Simulation summary

## CaMg5P4 [No. 164]
r²SCAN results
stiffness matrix element C11: 123 GPa
stiffness matrix element C12: 51.0 GPa
stiffness matrix element C13: 29.9 GPa
stiffness matrix element C33: 109 GPa
stiffness matrix element C44: 38.5 GPa
stiffness matrix element C14: -13.2 GPa

## Sc2Ir5GaSi2 [No. 127]
r²SCAN results
stiffness matrix element C11: 335 GPa
stiffness matrix element C12: 165 GPa
stiffness matrix element C13: 152 GPa
stiffness matrix element C33: 386 GPa
stiffness matrix element C44: 98.5 GPa
stiffness matrix element C66: 132 GPa

## C18H46Cl2N2O2Si2 [P-1]
r2SCAN+rVV10 results
stiffness matrix element C44: 10.1 GPa
stiffness matrix element C55: 4.8 GPa
stiffness matrix element C66: 4.2 GPa
stiffness matrix element C14: -1.6 GPa
stiffness matrix element C15: 0.8 GPa
stiffness matrix element C16: 0.4 GPa

## Y6Bi3SbAs2 [No. 12]
r2SCAN+rVV10 results
stiffness matrix element C11: 154 GPa
stiffness matrix element C12: 23.6 GPa
stiffness matrix element C13: 26.9 GPa
stiffness matrix element C22: 120 GPa
stiffness matrix element C23: 59.6 GPa
stiffness matrix element C33: 119 GPa

## Sm2Si2O7 [P21/c]
r²SCAN results
stiffness matrix element C46: 16.4 GPa

## Pb(SCN)2 [C2/c]
r2SCAN+rVV10 results
stiffness matrix element C46: -3.4 GPa

## La2Ge2Si [No. 12]
r²SCAN results
stiffness matrix element C46: 8.8 GPa

## Ca3Mo2O7 [No. 9]
r2SCAN+U results
stiffness matrix element C46: -3.5 GPa

## ZrTaB4 [No. 191]
r²SCAN results
stiffness matrix element C11: 600 GPa
stiffness matrix element C12: 99.8 GPa
stiffness matrix element C13: 163 GPa
stiffness matrix element C33: 454 GPa
stiffness matrix element C44: 255 GPa

## C7H12N6 [P-1]
r2SCAN+rVV10 results
stiffness matrix element C45: -7.9 GPa
stiffness matrix element C46: -1.8 GPa
stiffness matrix element C56: 3.2 GPa

## Y5Pd4Zn [No. 123]
r²SCAN results
stiffness matrix element C11: 135 GPa
stiffness matrix element C12: 65.5 GPa
stiffness matrix element C13: 68.2 GPa
stiffness matrix element C33: 123 GPa
stiffness matrix element C44: 31.6 GPa
stiffness matrix element C66: 35.1 GPa

## MgZn6Ga [No. 25]
r²SCAN results
remark: elastically unstable
stiffness matrix element C11: 123 GPa
stiffness matrix element C12: 50.9 GPa
stiffness matrix element C13: 42.9 GPa
stiffness matrix element C22: 125 GPa
stiffness matrix element C23: 54.2 GPa
stiffness matrix element C33: 66.4 GPa

## Y4Fe4In [No. 12]
r²SCAN results
stiffness matrix element C46: -2.9 GPa

## Li2BaCd2Ge2 [No. 166]
r²SCAN results
stiffness matrix element C11: 100 GPa
stiffness matrix element C12: 24.7 GPa
stiffness matrix element C13: 14.1 GPa
stiffness matrix element C33: 70.2 GPa
stiffness matrix element C44: 22.8 GPa
stiffness matrix element C14: 9.9 GPa

## C8H24As6BiN2RbS12 [No. 148]
r2SCAN+rVV10 results
stiffness matrix element C11: 35.9 GPa
stiffness matrix element C12: 7.2 GPa
stiffness matrix element C13: 7.2 GPa
stiffness matrix element C33: 31.2 GPa
stiffness matrix element C44: 8.1 GPa
stiffness matrix element C14: -1.5 GPa

## LaZrTe3 [No. 12]
r2SCAN+rVV10 results
stiffness matrix element C46: -1.7 GPa

## TiTa6Nb5 [No. 71]
r²SCAN results
stiffness matrix element C11: 249 GPa
stiffness matrix element C12: 153 GPa
stiffness matrix element C13: 147 GPa
stiffness matrix element C22: 247 GPa
stiffness matrix element C23: 148 GPa
stiffness matrix element C33: 255 GPa

## Ca2Au3Al5 [No. 36]
r²SCAN results
stiffness matrix element C44: 24.3 GPa
stiffness matrix element C55: 44.8 GPa
stiffness matrix element C66: 46.9 GPa

## HfNbSb [No. 62]
r²SCAN results
stiffness matrix element C44: 74.8 GPa
stiffness matrix element C55: 53.6 GPa
stiffness matrix element C66: 109 GPa

## Sc4PdPt5 [No. 12]
r²SCAN results
stiffness matrix element C44: 62.7 GPa
stiffness matrix element C55: 22.0 GPa
stiffness matrix element C66: 55.4 GPa
stiffness matrix element C15: -7.9 GPa
stiffness matrix element C25: 0.6 GPa
stiffness matrix element C35: -6.6 GPa

## Ca5Pt2Ga [I4/mcm]
r²SCAN results
stiffness matrix element C11: 68.9 GPa
stiffness matrix element C12: 37.4 GPa
stiffness matrix element C13: 29.8 GPa
stiffness matrix element C33: 62.2 GPa
stiffness matrix element C44: 25.4 GPa
stiffness matrix element C66: 32.5 GPa

## Sc2Pd5Au5 [No. 12]
r²SCAN results
stiffness matrix element C44: 61.9 GPa
stiffness matrix element C55: 49.3 GPa
stiffness matrix element C66: 72.0 GPa
stiffness matrix element C15: -4.2 GPa
stiffness matrix element C25: 4.5 GPa
stiffness matrix element C35: -8.8 GPa

## Sr2YCo2GaO7 [Ima2]
r2SCAN+U results
stiffness matrix element C11: 192 GPa
stiffness matrix element C12: 70.0 GPa
stiffness matrix element C13: 66.7 GPa
stiffness matrix element C22: 196 GPa
stiffness matrix element C23: 64.2 GPa
stiffness matrix element C33: 221 GPa

## VZn2 [No. 139]
r²SCAN results
stiffness matrix element C11: 216 GPa
stiffness matrix element C12: 30.0 GPa
stiffness matrix element C13: 82.4 GPa
stiffness matrix element C33: 184 GPa
stiffness matrix element C44: 98.3 GPa
stiffness matrix element C66: 13.0 GPa